DFT results

Pt3Zr2Mg2 (R3m) by DFT-r2SCAN → cell volume per atom 18.8 A^3/atom
C7H13O8N (P1) by r2SCAN+rVV10 shifted to the HSE06 gap → static refractive index n(0) 1.56, electronic contribution to the dielectric constant 2.45, optical constant n at 589 nm 1.58, Δn(λ → ∞) 0.051, birefringence at 589 nm 0.053, constringence 66
HfO2 (Pca21), Ta migration by the vacancy mechanism, polar orthorhombic, on Hf's site, paired with a vacancy of Hf, charge -3 by DFT-HSE06 → E_m along [0 0 1] 2.79 eV, energy of the highest saddle point for an impurity jump 2.46 eV
Zr2BCl2 (R-3m) by r2SCAN+rVV10 → R at λ = 450 nm 19 %, R at λ = 550 nm 26 %, R at λ = 633 nm 37 %, R at λ = 650 nm 37 %
hexagonal Co (10-11)/Ta (100) stack by r2SCAN+rVV10 → work of separation W_sep 4.32 J/m², minimum interfacial distance 2.40 Å, contact potential across the interface 1.07 eV
Bi3ScBa3 (Cmce), substitutional vanadium on the Sc site by r2SCAN+rVV10, against HSE06's band edges → donor ionization energy ΔE_D from the conduction band edge 1.02 eV, acceptor CTL w.r.t. VBM 0.76 eV, distance of the deepest charge transition level from the closer band edge 0.48 eV
GePb2Te3 (P-3m1) by DFT-PBEsol → cell volume per atom 30.7 A^3/atom
AgIrLa2Ge4 (Amm2) by DFT-r2SCAN → average QTAIM atomic volume of La 22.7 Å3, average QTAIM atomic volume of Ir 23.0 Å3, average QTAIM atomic volume of Ag 20.4 Å3, average QTAIM atomic volume of Ge 21.0 Å3